crystal, space group, system, method, remark, result, observed
La₈Co₃Ir₂, No. 12, -, r²SCAN, -, "resistivity × MFP, worst axis 30.4 ×10⁻¹⁶ Ω m²", -
Ti₃MoZn₂, No. 65, -, r²SCAN, -, volume-normalised absorption cross-section of a small spherical particle in water over 400–700 nm 11 μm²/μm³; volume-normalised absorption cross-section of a small spherical particle in water over 700–1350 nm 4.4 μm²/μm³, -
EuAu₂, No. 74, -, r2SCAN+U, -, magnetic ordering temperature in the mean-field approximation 31 K; θ_CW 31 K; spin wave (SW) bandwidth W_SW 4.7 meV, -
K3HSe2O8, C2/c, electrons, r2SCAN + SOC, -, max. power factor/τ (T = 300 K) 3.1 ×10¹⁰ W/(m K² s); max. power factor/τ (T = 600 K) 8.7 ×10¹⁰ W/(m K² s); max. power factor/τ (T = 900 K) 15 ×10¹⁰ W/(m K² s), -
La₂GaFeO₆, No. 148, -, LAK, not the ground state, maximum spin magnetic moment on a single atom 4.135 μ_B, -
CaPd₃P₂, No. 12, -, r²SCAN, -, density of electronic states at ε_F 0.45 per eV per atom, -
Y₂InGa, No. 38, -, PET-OMAD-S (machine-learned potential), -, lowest zone-centre optic mode frequency (negative when imaginary) 81.16 cm-1, -
CaCu5-type YbNi₅, -, -, r²SCAN, -, crystal density 9.83 g/cm³, "density 9.65 g/cm³ (CaCu5 type, X-ray density from lattice constants)"
SrNiAu₂, No. 160, -, LDA, doubtful: it includes the strain energy of another functional's geometry, ΔE_f -0.32 eV/atom, -
Zr₄CoPd₄Pb₄, No. 215, "double counting: fixed, bands: r2scan, kelvin: 600", r2SCAN+DMFT at 600 K with a fixed double counting, -, "percentage of magnetic-ion-derived states at the poorer edge of the DMFT gap E_g, reported as 0 if E_g is zero or set by a wide band 0.00 %", -
Ca₂Pd₃Sb₄, No. 139, neutral vacancy on the Sb sublattice (VSb), r²SCAN, -, total magnetic moment difference (cell with one vacancy minus perfect cell) 0.00 μ_B, -
La₂Cu₂In, No. 65, -, r²SCAN, -, mean La Bader volume 24.1 Å^3; mean Cu Bader volume 20.2 Å^3; mean In Bader volume 33.5 Å^3, -
Cs₂Cd₂SPo₂(010) slab, No. 12, slab thickness = 7.1 Å, r²SCAN, -, surface electron affinity 2.67 eV, -
Ca₂AgGa₆, No. 12, -, r²SCAN, -, rigidity modulus 27.7 GPa; elastic modulus (E) 72.1 GPa; Poisson's ratio ν 0.30; crystal density 5.62 g/cm³; hydrostatic bulk modulus 60.2 GPa; universal elastic anisotropy index 0.28, -
Cs₄ErY₃Se₈, No. 166, -, r2SCAN+rVV10, -, ab-plane hole mass 0.53 m_e; effective hole mass along the crystallographic c axis 3.9 m_e, -
Fe₂Rh₆B, No. 225, -, r²SCAN, -, second-order elastic constant C11 355 GPa; second-order elastic constant C12 179 GPa; second-order elastic constant C44 112 GPa, -